With r2SCAN+SOC, we obtain for tetragonal V$_3$NbRu$_2$ (space group P4/mmm, no. 123) a unit cell volume (Z = 1) of 84.39 Å³. Calculations on trigonal Au$_5$AgSn$_6$ (space group P-3m1, no. 164) with DFT-PBEsol yield a cell volume V of 270.1 Å³, a number of formula units Z of 1 and a volume per atom of 22.51 Å³. With PET-MAD-S 1.6 (machine-learned potential), we obtain for hexagonal tin carbide (space group P6$_3$mc, no. 186) a unit cell volume (8 atoms) of 128.6 Å³ and a volume per atom of 16.08 Å³. With hybrid DFT (HSE06), we obtain for LiAg3HfS4 (space group P-43m) a unit cell volume of 221.3 Å³, a number of formula units Z of 1 and a volume per atom of 24.59 Å³. With GFN1-xTB (tight binding), we obtain for 1T-PtS2 (space group P-3m1) (remark: doubtful: it relaxed to a cell whose proportions differ from the given one's by over 8%) a volume of the unit cell (Z = 1) of 48.38 Å³. Calculations on monoclinic Y$_2$NiAg (space group P2$_1$/m, no. 11) with DFT (r2SCAN) yield a conventional cell volume of 178.6 Å³ and a number of formula units Z of 2. Calculations on CsKInBi (space group R3m) with DFT (r2SCAN) yield a conventional cell volume (hexagonal axes) of 533.0 Å³ and a number of formula units Z of 3. With DFT (r2SCAN), we obtain for inverse trirutile Mn$_2$TeO$_6$ (space group P2$_1$/c, no. 14) a volume of the conventional unit cell of 771.8 Å³, a number of formula units Z of 8 and a volume per atom of 10.72 Å³. Calculations on Cr3SbO7 (space group R3m) with PBE+U yield a unit cell volume (hexagonal axes) of 441.2 Å³ and a number of formula units Z of 3. Calculations on orthorhombic Ag$_5$Zn$_3$ (space group Cmmm, no. 65) with DFT-PBEsol yield a cell volume of 249.7 Å³ and a number of formula units Z of 2. Calculations on CsSmSiS4 (space group P212121) with DFT (r2SCAN) yield a cell volume V of 779.5 Å³ and a number of formula units Z of 4. With DFT (r2SCAN), we obtain for monoclinic Cu$_2$MnTe$_3$ (space group P2$_1$/m, no. 11) a unit-cell volume (12 atoms) of 295.4 Å³. Calculations on trigonal InAlN$_2$ (space group P-3m1, no. 164) with DFT-PBEsol yield a volume of the conventional unit cell of 100.3 Å³, a number of atoms in the cell of 8 and a volume per atom of 12.54 Å³. Calculations on cubic Hf$_2$SiN$_4$ (space group Fd-3m, no. 227) with DFT-PBEsol yield a cell volume V of 637.7 Å³ and a number of formula units Z of 8. With r2SCAN+D3(BJ)-ATM, we obtain for hafnon (hafnium silicate) a conventional cell volume of 257.6 Å³, a number of atoms in the cell of 24 and a volume per atom of 10.73 Å³. With WC, we obtain for tetragonal Ti$_2$MoGa (space group P4/mmm, no. 123) a volume of the unit cell (4 atoms) of 62.10 Å³ and a volume per atom of 15.53 Å³. With PET-OMAD-S (machine-learned potential), we obtain for face-centered cubic strontium a unit cell volume of 207.9 Å³ and a number of atoms in the cell of 4. Calculations on LaIrCuZn (space group R3m) with DFT-PBEsol yield a volume of the conventional unit cell (hexagonal axes, 12 atoms) of 231.1 Å³. Calculations on MgTaRu2 (space group P4/mmm) with DFT (LDA) yield a unit-cell volume of 59.21 Å³ and a number of atoms in the cell of 4. Calculations on rhombohedral Y$_2$SiSe (space group R-3m, no. 166) with SevenNet-0 (machine-learned potential) yield a volume of the unit cell (hexagonal axes) of 301.1 Å³ and a number of formula units Z of 3. With PET-OMat-S+D3(BJ) (machine-learned potential), we obtain for rhombohedral SrRuHgH$_6$ (space group R3m, no. 160) a volume of the unit cell (hexagonal axes) of 297.9 Å³ and a number of atoms in the cell of 27. With r2SCAN+rVV10, we obtain for rhombohedral Ga$_{10}$Se$_{13}$ (space group R3, no. 146) a unit-cell volume (hexagonal axes, Z = 6) of 3756 Å³. With rev-vdW-DF2, we obtain for orthorhombic germanium monosulfide (space group Cmcm, no. 63) a volume of the conventional unit cell of 161.5 Å³, a number of formula units Z of 4 and a volume per atom of 20.18 Å³. With hybrid DFT (HSE06), we obtain for Hg3BeSeTe3 (space group Pmm2) a unit-cell volume (8 atoms) of 241.9 Å³. Calculations on Mg4Zr5 (space group I4/mmm) with EAM (force field) yield a unit-cell volume (18 atoms) of 392.4 Å³. With MACE-MPA-0 (machine-learned potential), we obtain for orthorhombic Al$_2$SnO$_5$ (space group Cmcm, no. 63) a cell volume (Z = 4) of 361.1 Å³. With DFT (r2SCAN), we obtain for orthorhombic Er$_3$NiAl$_2$Si$_3$ (space group Amm2, no. 38) a volume of the conventional unit cell (Z = 2) of 321.7 Å³. Calculations on cubic Ba$_2$SnTiO$_6$ (space group Fm-3m, no. 225) with DFT (r2SCAN) yield a volume of the conventional unit cell (40 atoms) of 537.8 Å³. Calculations on hexagonal HfRhGe (space group P-62m, no. 189) with DFT (r2SCAN) yield a conventional cell volume of 146.3 Å³ and a number of formula units Z of 3. With hybrid DFT (HSE06), we obtain for orthorhombic PtGeSe (space group Pca2$_1$, no. 29) a unit cell volume of 219.4 Å³ and a number of formula units Z of 4. With DFT (r2SCAN), we obtain for trigonal NaC$_3$ (space group P-3m1, no. 164) a cell volume V (8 atoms) of 123.9 Å³. With PET-OMat-S (machine-learned potential), we obtain for monoclinic BaZnIn (space group C2/m, no. 12) (remark: doubtful: it relaxed to a cell whose proportions differ from the given one's by over 8%) a volume of the unit cell of 368.4 Å³ and a number of atoms in the cell of 12.